Computed values

According to Boltzmann equation in PET-MAD, on a structure that the potential relaxed and DFT didn't, BaAu2O4 in I41/a (temperature: 300) has a proportion of lattice thermal conductivity due to interband phonon tunnelling at 300 K (Boltzmann transport, machine-learned interatomic potential) of 3 %, a four-phonon scattering fraction for heat-carrying phonons at 300 K (BTE, MLIP) of 7 % and a phonon mean free path at 50% cumulative lattice thermal conductivity at 300 K (BTE, machine-learning potential) of 60.4 nm.
According to Boltzmann equation in PET-MAD, on a structure that the potential relaxed and DFT didn't, GeNa₂O₆Te in R3 (temperature: 300) has a proportion of lattice thermal conductivity due to interband phonon tunnelling at 300 K (Boltzmann transport, machine-learned interatomic potential) of 3 %, a four-phonon scattering fraction for heat-carrying phonons at 300 K (BTE, MLIP) of 5 % and a phonon mean free path at 50% cumulative lattice thermal conductivity at 300 K (BTE, machine-learning potential) of 28.8 nm.
At the Boltzmann equation in PET-MAD, on a structure that the potential relaxed and DFT didn't level, AgIn₃Ga₂O₈ (silver indium gallium oxide) in R3̄m (temperature: 300) shows a proportion of lattice thermal conductivity due to interband phonon tunnelling at 300 K (Boltzmann transport, machine-learned interatomic potential) of 3 %, a four-phonon scattering fraction for heat-carrying phonons at 300 K (BTE, MLIP) of 7 % and a phonon mean free path at 50% cumulative lattice thermal conductivity at 300 K (BTE, machine-learning potential) of 42.4 nm.
At the Boltzmann equation in PET-MAD, on a structure that the potential relaxed and DFT didn't level, BaBrI in Pnma (temperature: 300) shows a proportion of lattice thermal conductivity due to interband phonon tunnelling at 300 K (Boltzmann transport, machine-learned interatomic potential) of 15 %, a four-phonon scattering fraction for heat-carrying phonons at 300 K (BTE, MLIP) of 14 % and a phonon mean free path at 50% cumulative lattice thermal conductivity at 300 K (BTE, machine-learning potential) of 8.1 nm.
According to Boltzmann equation in PET-MAD, on a structure that the potential relaxed and DFT didn't, AgCoO2 in P63/mmc (temperature: 300) has a proportion of lattice thermal conductivity due to interband phonon tunnelling at 300 K (Boltzmann transport, machine-learned interatomic potential) of 2 %, a four-phonon scattering fraction for heat-carrying phonons at 300 K (BTE, MLIP) of 7 % and a phonon mean free path at 50% cumulative lattice thermal conductivity at 300 K (BTE, machine-learning potential) of 82.0 nm.
At the Boltzmann equation in PET-MAD, on a structure that the potential relaxed and DFT didn't level, KLaF₄ (potassium lanthanum fluoride) in R3̄m (temperature: 300) shows a proportion of lattice thermal conductivity due to interband phonon tunnelling at 300 K (Boltzmann transport, machine-learned interatomic potential) of 6 % and a four-phonon scattering fraction for heat-carrying phonons at 300 K (BTE, MLIP) of 12 %.
At the Boltzmann equation in PET-OMat, on a structure that the potential relaxed and DFT didn't level, BCoO₃ in R3̄c (temperature: 300) shows a proportion of lattice thermal conductivity due to interband phonon tunnelling at 300 K (Boltzmann transport, machine-learned interatomic potential) of 1 %, a four-phonon scattering fraction for heat-carrying phonons at 300 K (BTE, MLIP) of 3 % and a phonon mean free path at 50% cumulative lattice thermal conductivity at 300 K (BTE, machine-learning potential) of 95.1 nm.